Computed values

OFR2 predicts that γ′-AlNi3 (space group Pm-3m, no. 221) has a unit cell volume (4 atoms) of 43.51 Å³.
DFT-LDA gives In4P2AsSb (space group P3m1) a unit cell volume (8 atoms) of 221.2 Å³.
DFT (PBEsol) gives hcp Cu a unit cell volume (2 atoms) of 22.54 Å³ and a volume per atom of 11.27 Å³.
DFT (PBEsol) predicts that CoSi (space group Pmmn, no. 59) has a unit cell volume of 43.53 Å³ and a number of atoms in the cell of 4.
r2SCAN meta-GGA gives B2BiLuO6 (space group P2_1/m, no. 11) a unit cell volume of 219.8 Å³ and a number of atoms in the cell of 20.
r2SCAN+rVV10 predicts that AlAsO3 (space group R-3, no. 148) has a unit cell volume (hexagonal axes, 30 atoms) of 369.3 Å³ and a volume per atom of 12.31 Å³.
HSE06+D3 gives BiClS13Ti6 (space group R3, no. 146) a unit cell volume (hexagonal axes) of 1335 Å³ and a number of formula units Z of 3.
SG4 gives N2OScTa (space group Ima2, no. 46) a unit cell volume (Z = 4) of 229.5 Å³.
r2SCAN meta-GGA gives Gd3Os (space group Pnma) a unit cell volume (16 atoms) of 437.1 Å³.
r2SCAN meta-GGA gives SnSb2O6 (space group C2/c) a unit cell volume (36 atoms) of 460.1 Å³.
r2SCAN meta-GGA gives MnP-type PtSi a unit cell volume (Z = 4) of 120.6 Å³.
PET-OMat-S (machine-learned potential) predicts that inverse perovskite CInSc3 has a unit cell volume of 94.59 Å³, a number of formula units Z of 1 and a volume per atom of 18.92 Å³.
rSCAN predicts that HfSiW (space group I4mm, no. 107) has a unit cell volume of 99.91 Å³ and a number of formula units Z of 2.
r2SCAN meta-GGA gives MgMo2N4Zn (space group R3m, no. 160) a unit cell volume (hexagonal axes) of 241.9 Å³ and a number of formula units Z of 3.
PET-OMat-S (machine-learned potential) gives vacancy-ordered double perovskite Br6Cs2Pt (space group Fm-3m, no. 225) a unit cell volume (36 atoms) of 1352 Å³ and a volume per atom of 37.54 Å³.
DFT-LDA predicts that Ge3Ni4Si (space group Pmn2_1, no. 31) has a unit cell volume of 197.9 Å³ and a number of formula units Z of 2.